Simulation summary

Calculations on PbCO2Cl in C2/m ((010) plane strained biaxially by -1%) with DFT (PBEsol) yield a min. optical phonon freq. at Γ (imag. as negative) of 36.27 cm^-1, an average high-frequency dielectric constant of 4.800 and a directionally averaged long-wavelength refractive index of 2.191.
With r²SCAN+rVV10, we obtain for the (102) surface of B2S3 in P21/c (ending in B2S3 over B2S3) a specific surface energy of 0.13 J/m2.
With DFT (r2SCAN), we obtain for LaMn4Ge6 (lanthanum manganese germanide) in Cm a mass density of 6.56 g/cm³.
With hybrid DFT (HSE06), we obtain for SrBiFeZrO6 in R3 (remark: not the ground state) a shear modulus (VRH average) of 65.24 GPa, a Hill-averaged Young's modulus of 166.3 GPa, a second-order elastic constant C11 of 242.8 GPa, a second-order elastic constant C12 of 112.6 GPa, a second-order elastic constant C13 of 59.81 GPa and a second-order elastic constant C33 of 182.0 GPa.
With BEEF-vdW, we obtain for Cs2TeN2 in R-3m a bulk modulus K of 11 GPa.
With SevenNet-0 (machine-learned potential), we obtain for intermetallic PdNiAuSn in I-4m2 a bulk modulus K of 135 GPa.
Calculations on PbFeBr5 in C2/c with hybrid DFT (HSE06) yield a theoretical E_g (direct) of 1.73 eV and a theoretical band gap with SOC of 1.60 eV.
Calculations on intermetallic MgPt4Zn8 in I4/mmm with DFT (r2SCAN) yield a density of electronic states at ε_F of 0.31 per eV per atom.
With HSE06 with spin–orbit coupling, we obtain for conduction-band electrons in high-temperature barium metagermanate a maximum S²σ/τ at room temperature of 2.7 ×10¹⁰ W/(m K² s), a maximum S²σ/τ at 600 K of 7.5 ×10¹⁰ W/(m K² s) and a maximum S²σ/τ at 900 K of 14 ×10¹⁰ W/(m K² s).
Calculations on LaLuInF7 (lanthanum lutetium indium fluoride) in Amm2 with hybrid DFT (HSE06) yield a theoretical smallest valence-to-conduction band gap at the same k-point of 5.472 eV.
With r²SCAN+U, we obtain for MnHPO3 in P21/c a bulk-to-shear modulus ratio of 2.23, a speed of longitudinal sound waves of 5.53 km s⁻¹, a v_t of 2.93 km s⁻¹, a Debye velocity of 3.28 km s⁻¹, a Debye temperature θ_D of 428 K and a minimum phonon thermal conductivity of 1.2 W m-1 K-1.
Calculations on cubic PrH2(110)/orthorhombic RuAs2(010) with r²SCAN+rVV10 with HSE06 band edges (remark: this method failed a lab check: a barrier's change between two metals on one substrate; 4f levels left out) yield an electron barrier height of 0.00 eV and a hole barrier height of 1.00 eV.
With DFT (r2SCAN), we obtain for Y6As5F in C2/m a density of electronic states at ε_F of 0.29 per eV per atom.
With DFT (r2SCAN), we obtain for Ti6In2N (titanium indium nitride) in I4/mmm a density of electronic states at ε_F of 0.55 per eV per atom.
With hybrid DFT (HSE06), we obtain for Mn2ScSe3 (manganese scandium selenide) in C2/m a theoretical energy band gap of 0.20 eV.
Calculations on the (11-28) surface of SrCaAu2As2 in P-6m2 with r²SCAN+rVV10 yield a VBM depth below vacuum of 3.80 eV.
With DFT (r2SCAN), we obtain for Na2CN2 (sodium carbodiimide) in I4/mmm a bulk modulus K of 36 GPa.
With HSE06 with spin–orbit coupling, we obtain for conduction-band electrons in Ga2Se2S in Cc a thermoelectric power at room temperature and a carrier density of 1e+18 cm⁻³ of -301 μV/K, a thermoelectric power at room temperature and a carrier density of 1e+19 cm⁻³ of -126 μV/K and a thermoelectric power at room temperature and a carrier density of 1e+20 cm⁻³ of -36 μV/K.
With DFT (r2SCAN), we obtain for intermetallic MgIn5Ga in P4/mmm a Ga 4p electron count per atom (filled states) of 2.0 and a normalized first moment of the occupied Ga 4p projected density of states about E_F of -3.64 eV.
With DFT (r2SCAN), we obtain for intermetallic LaMgPd in Pnma a mean atoms-in-molecules (AIM) basin volume for La of 24.8 Å3, a mean atoms-in-molecules (AIM) basin volume for Mg of 8.9 Å3 and a mean atoms-in-molecules (AIM) basin volume for Pd of 38.0 Å3.
With hybrid DFT (HSE06), we obtain for K2BaOsO5 (potassium barium osmium oxide) in Immm a magnitude of the largest Os magnetic moment within atomic spheres of 0.84 μB.
Calculations on Ni3AgCu2Al2 in Pmmm with DFT (r2SCAN) yield a heat of formation of -0.25 eV/atom.
Calculations on Ta2Ge (tantalum germanide) in Pnma with DFT (r2SCAN) yield an ε_1 at 633 nm of 3.2 and an imaginary dielectric function ε_2(633 nm) of 24.
With DFT (r2SCAN), we obtain for BAs3N in P1 a mass density of 3.58 g/cm³ and an E_coh of 4.44 eV/atom.